| Crystal | Space group | System | Functional | Remark | Result |
|---|---|---|---|---|---|
| monoclinic Na2WTe4O12 | C2/c, No. 15 | - | r2SCAN | - | distance to the next valence band 0.00 eV |
| Cs3Rb3VBr8 | R-3m | - | r2SCAN+U+rVV10 | - | hole mass (in the ab plane) 19 m_e; hole mass (along c) 16 m_e |
| triclinic In2GeTe4 | P-1, No. 2 | - | r2SCAN+rVV10 | - | density 5.84 g/cm³; energy above competing phases 45 meV/atom; cohesive energy 3.05 eV/atom |
| orthorhombic BaTeS3(0 1 1) surface | Pnma, No. 62 | terminated by a half layer of Te, with S beneath | r2SCAN+rVV10 | - | surface energy 0.43 J/m2 |
| C11H12N2O2 | P-1 | - | r2SCAN+rVV10 | - | electron density of states mass 22 m_e; effective density of conduction states at 300 K 2.6e+21 per cm³; distance to the next conduction band 0.00 eV; hole mass 32 m_e; hole density of states mass 19 m_e; effective density of valence states at 300 K 2e+21 per cm³ |
| tetragonal MoPt14Zn | P4/mmm, No. 123 | - | r2SCAN | - | unscreened plasma energy of free electrons 4.41 eV; least unscreened plasma energy over polarisations 3.50 eV; plasmonic quality −ε1/ε2 at 633 nm 0.79; sunlight absorbed by an opaque piece 24 %; daylight through a 10 nm film 14 %; width of hyperbolic range 0.00 eV |
| monoclinic ordered Hf0.6Zr0.4Se2 | C2/m, No. 12 | two-dimensional crystal, 2-layer | HSE06+D3 | - | cleavage energy 0.26 J/m2 |
| tetragonal Co3PtN | P-4m2, No. 115 | - | PBEsol | not the ground state | energy of formation -0.02 eV/atom |